AgAlO5Y2 (P-6m2) | r2SCAN | cell volume V (Z = 1): 124.5 Å³
K2NbO6Ta (Pm) | MACE-MPA-0 (machine-learned potential) | cell volume V (10 atoms): 134.1 Å³